Computed values

crystal  symmetry  method  remark  result
CaNi2GaO6  C2  r²SCAN+rVV10  -  cell volume (Z = 2) 229.0 Å³
tetragonal ZrSiN<sub>2</sub>  P4/mmm, tetragonal  PET-MAD-S 1.6 (machine-learned potential)  -  cell volume V (4 atoms) 45.03 Å³; volume per atom 11.26 Å³
triclinic Ba<sub>2</sub>Cd<sub>2</sub>SeS<sub>3</sub>O<sub>16</sub>  P1, triclinic  DFT (r2SCAN)  -  unit cell volume 331.6 Å³; number of atoms in the cell 24; volume per atom 13.82 Å³
trigonal lithium zirconium nitride Li<sub>17</sub>Zr<sub>9</sub>N<sub>17</sub>  P3m1, trigonal  DFT (r2SCAN)  -  unit cell volume (Z = 1) 454.5 Å³; volume per atom 10.57 Å³
orthorhombic titanium germanide TiGe  Cmcm, orthorhombic  DFT-PBEsol  -  volume of the unit cell 125.0 Å³; number of formula units Z 4
MAX-phase V<sub>2</sub>CGa  -  SevenNet-l3i5 (machine-learned potential)  -  volume of the unit cell (Z = 2) 96.03 Å³
tetragonal Pd-Al compound Pd<sub>3</sub>Al  I4/mcm, tetragonal  PET-OMat-S (machine-learned potential)  -  cell volume V 238.9 Å³; number of formula units Z 4
monoclinic potassium zinc rhodium fluoride K<sub>2</sub>Zn<sub>3</sub>RhF<sub>12</sub>  C2/m, monoclinic  DFT (r2SCAN)  -  conventional cell volume (Z = 2) 569.5 Å³
rhombohedral bismuth aluminum sulfide Bi<sub>3</sub>AlS<sub>6</sub>  R3m, rhombohedral  rVV10  -  volume of the unit cell (hexagonal axes, Z = 3) 742.9 Å³; volume per atom 24.76 Å³
half-Heusler ScPtBi  -  PET-OMAD-S (machine-learned potential)  -  conventional cell volume (Z = 4) 267.2 Å³
Nb3As  Pm-3n  PET-OMat-S (machine-learned potential)  -  cell volume V (8 atoms) 138.5 Å³; volume per atom 17.32 Å³
rutile TiO<sub>2</sub>  -  GFN1-xTB (tight binding)  -  conventional cell volume (6 atoms) 55.57 Å³
triclinic nickel platinum phosphide NiPtP<sub>4</sub>  P-1, triclinic  r²SCAN+D4  -  volume of the unit cell (6 atoms) 93.66 Å³
LaTi2Rh  Cmcm  DFT (r2SCAN)  -  volume of the conventional unit cell (16 atoms) 344.2 Å³
trigonal SiGe  P3m1, trigonal  DFT-PBEsol  -  volume of the conventional unit cell 171.4 Å³; number of formula units Z 4; volume per atom 21.42 Å³
tetragonal Sr<sub>2</sub>ZrGeO<sub>6</sub>  I4/m, tetragonal  DFT (r2SCAN)  -  unit-cell volume 248.4 Å³; number of formula units Z 2; volume per atom 12.42 Å³
tetragonal Hf<sub>4</sub>CSb<sub>4</sub>  I4/mmm, tetragonal  DFT-PBEsol  -  unit-cell volume 524.1 Å³; number of formula units Z 2
orthorhombic Ga<sub>4</sub>S<sub>4</sub>TeSe  Imm2, orthorhombic  PET-OMAD-S (machine-learned potential)  -  unit cell volume 496.3 Å³; number of formula units Z 2; volume per atom 24.81 Å³
monoclinic yttrium tantalum tungsten oxide Y<sub>5</sub>TaWO<sub>12</sub>  C2, monoclinic  DFT (r2SCAN)  -  cell volume (38 atoms) 506.9 Å³
MgPd4Zn2Ga  P4/mmm  PET-OMat-S (machine-learned potential)  -  cell volume 119.6 Å³; number of atoms in the cell 8; volume per atom 14.95 Å³
trigonal Si<sub>4</sub>CGe<sub>3</sub>  P3m1, trigonal  hybrid DFT (HSE06)  -  unit cell volume (Z = 1) 147.5 Å³
dehydrated dioptase (CuSiO<sub>3</sub>)  -  r²SCAN+U+rVV10  -  volume of the unit cell (hexagonal axes, Z = 18) 1394 Å³
tetragonal barium cobalt rhodium arsenide BaCoRhAs<sub>2</sub>  I-4m2, tetragonal  DFT-PBEsol  -  unit-cell volume 199.4 Å³; number of formula units Z 2
N  C2221  PET-OMAD-S+D3(BJ) (machine-learned potential)  doubtful: it relaxed to a cell whose proportions differ from the given one's by over 8%  unit cell volume (8 atoms) 184.0 Å³
trigonal yttrium scandium aluminum nitride YScAlN<sub>3</sub>  P3m1, trigonal  DFT-PBE  -  cell volume (6 atoms) 69.32 Å³; volume per atom 11.55 Å³
rhombohedral TaTe<sub>2</sub>H  R3m, rhombohedral  rev-vdW-DF2  -  unit cell volume (hexagonal axes) 246.5 Å³; number of formula units Z 3; volume per atom 20.54 Å³
orthorhombic La-Zn-In compound La<sub>2</sub>ZnIn  Pmm2, orthorhombic  SOGGA  -  unit cell volume (4 atoms) 104.4 Å³
orthorhombic Al<sub>2</sub>NP  Pmn2<sub>1</sub>, orthorhombic  SOGGA11  -  volume of the conventional unit cell 116.0 Å³; number of formula units Z 2
Bi12SiO20  I23  vdW-DF3-opt2  -  unit-cell volume (66 atoms) 1038 Å³
Co2PtCu2Al3  Pmm2  PET-OMat-S (machine-learned potential)  -  unit cell volume 101.0 Å³; number of atoms in the cell 8
cubic PdTeSe  P2<sub>1</sub>3, cubic  PET-OMAD-S (machine-learned potential)  -  cell volume (12 atoms) 258.0 Å³
Nb7Cr  Cmmm  SevenNet-0 (machine-learned potential)  -  conventional cell volume (16 atoms) 282.4 Å³